Calculated properties

Calculations on ordered Al0.5InGa0.5O3 (R3) with MS2 (remark: doubtful: it includes the strain energy of another functional's geometry) yield a ΔE_mix vs. R3 In3GaO6 and R3 Al3GaO6 of 44.77 meV atom⁻¹.